Computed values

Q: What does HSE06 + SOC give for p-type conduction in Cu4SnP10 [R3m, No. 160]?
A: The peak τ-scaled power factor σS²/τ at room temperature is 28 ×10¹⁰ W/(m K² s), the peak τ-scaled power factor σS²/τ at 600 K is 68 ×10¹⁰ W/(m K² s) and the peak τ-scaled power factor σS²/τ at 900 K is 99 ×10¹⁰ W/(m K² s).

Q: What does DFT-HSE06 give for p-type conduction in SmCuPb [P6_3mc, No. 186]?
A: The peak τ-scaled power factor σS²/τ at room temperature is 0.32 ×10¹⁰ W/(m K² s), the peak τ-scaled power factor σS²/τ at 600 K is 0.51 ×10¹⁰ W/(m K² s) and the peak τ-scaled power factor σS²/τ at 900 K is 1.8 ×10¹⁰ W/(m K² s).

Task: estimate the HSE06 + SOC result for conduction-band electrons in double perovskite Ca3WO6.
Answer: peak τ-scaled power factor σS²/τ at room temperature 9.1 ×10¹⁰ W/(m K² s), peak τ-scaled power factor σS²/τ at 600 K 22 ×10¹⁰ W/(m K² s) and peak τ-scaled power factor σS²/τ at 900 K 28 ×10¹⁰ W/(m K² s)

Task: estimate the r²SCAN + SOC result for conduction-band electrons in tetragonal YOF [P4/nmm, No. 129].
Answer: peak τ-scaled power factor σS²/τ at room temperature 3.1 ×10¹⁰ W/(m K² s), peak τ-scaled power factor σS²/τ at 600 K 8.5 ×10¹⁰ W/(m K² s) and peak τ-scaled power factor σS²/τ at 900 K 15 ×10¹⁰ W/(m K² s)

Q: What does HSE06 + SOC give for holes in α-GeSe [Pnma]?
A: The maximum power factor divided by relaxation time at room temperature with a Seebeck coefficient magnitude of at least 100 μV/K is 12 ×10¹⁰ W/(m K² s).

Q: What does HSE06 + SOC give for conduction-band electrons in BaTiV2O8 [C2/m, No. 12]?
A: The peak τ-scaled power factor σS²/τ at room temperature is 6.5 ×10¹⁰ W/(m K² s), the peak τ-scaled power factor σS²/τ at 600 K is 14 ×10¹⁰ W/(m K² s) and the peak τ-scaled power factor σS²/τ at 900 K is 19 ×10¹⁰ W/(m K² s).

Task: estimate the r²SCAN + SOC result for p-type conduction in Ba3Bi2O6 [P-1, No. 2] (remark: The holes are so heavy that they may hop rather than move in bands, which the calculation assumes).
Answer: peak τ-scaled power factor σS²/τ at room temperature 3.3 ×10¹⁰ W/(m K² s)

Q: What does r²SCAN + SOC give for holes in AgScHfS4 [Imma] (remark: The undoped crystal's own electrons and holes change the coefficient by 10 μV/K or more up to 10¹⁸ per cm³ at 900 K, and the second set's often at heavier doping and lower temperature too. Those values hang on the gap, and on giving electrons and holes the same relaxation time. r2SCAN usually makes a gap too narrow. HSE06 gives these bands a gap of 1.55 eV)?
A: The maximum power factor divided by relaxation time at room temperature with a Seebeck coefficient magnitude of at least 100 μV/K is 11 ×10¹⁰ W/(m K² s).

Task: estimate the HSE06 + SOC result for electrons in SrGa2P2 [R-3m].
Answer: peak τ-scaled power factor σS²/τ at room temperature 17 ×10¹⁰ W/(m K² s), peak τ-scaled power factor σS²/τ at 600 K 46 ×10¹⁰ W/(m K² s) and peak τ-scaled power factor σS²/τ at 900 K 79 ×10¹⁰ W/(m K² s)

Q: What does HSE06 + SOC give for p-type conduction in Ba3Ti2O7 [I4/mmm, No. 139]?
A: The peak τ-scaled power factor σS²/τ at room temperature is 32 ×10¹⁰ W/(m K² s), the peak τ-scaled power factor σS²/τ at 600 K is 45 ×10¹⁰ W/(m K² s) and the peak τ-scaled power factor σS²/τ at 900 K is 54 ×10¹⁰ W/(m K² s).

Q: What does HSE06 + SOC give for conduction-band electrons in CuGePS [R3m, No. 160]?
A: The maximum power factor divided by relaxation time at 600 K with a Seebeck coefficient magnitude of at least 100 μV/K is 37 ×10¹⁰ W/(m K² s).

Task: estimate the HSE06 + SOC result for p-type conduction in cubic BaZrO3 [Pm-3m, No. 221].
Answer: peak τ-scaled power factor σS²/τ at room temperature 35 ×10¹⁰ W/(m K² s), peak τ-scaled power factor σS²/τ at 600 K 67 ×10¹⁰ W/(m K² s) and peak τ-scaled power factor σS²/τ at 900 K 92 ×10¹⁰ W/(m K² s)

Task: estimate the HSE06 + SOC result for conduction-band electrons in BaLaAuTeSe2 [Cmcm, No. 63].
Answer: peak τ-scaled power factor σS²/τ at room temperature 6.4 ×10¹⁰ W/(m K² s), peak τ-scaled power factor σS²/τ at 600 K 16 ×10¹⁰ W/(m K² s) and peak τ-scaled power factor σS²/τ at 900 K 26 ×10¹⁰ W/(m K² s)

Task: estimate the HSE06 + SOC result for p-type conduction in PdSeO4 [C2/c, No. 15].
Answer: peak τ-scaled power factor σS²/τ at room temperature 12 ×10¹⁰ W/(m K² s), peak τ-scaled power factor σS²/τ at 600 K 16 ×10¹⁰ W/(m K² s) and peak τ-scaled power factor σS²/τ at 900 K 16 ×10¹⁰ W/(m K² s)

Task: estimate the r²SCAN + SOC result for p-type conduction in ZnGeAsP [Cc, No. 9].
Answer: maximum power factor divided by relaxation time at room temperature with a Seebeck coefficient magnitude of at least 100 μV/K 9.2 ×10¹⁰ W/(m K² s)

Task: estimate the r²SCAN + SOC result for p-type conduction in YScN2 [P4/mmm, No. 123] (remark: The undoped crystal's own electrons and holes change the coefficient by 10 μV/K or more up to 10¹⁹ per cm³ at 600 K and up to 10¹⁹ at 900 K, and the second set's often at heavier doping and lower temperature too. Those values, of which some even have their sign reversed, hang on the gap, and on giving electrons and holes the same relaxation time. r2SCAN usually makes a gap too narrow. HSE06 gives these bands a gap of 0.97 eV).
Answer: maximum power factor divided by relaxation time at room temperature with a Seebeck coefficient magnitude of at least 100 μV/K 10 ×10¹⁰ W/(m K² s) and maximum power factor divided by relaxation time at 600 K with a Seebeck coefficient magnitude of at least 100 μV/K 35 ×10¹⁰ W/(m K² s)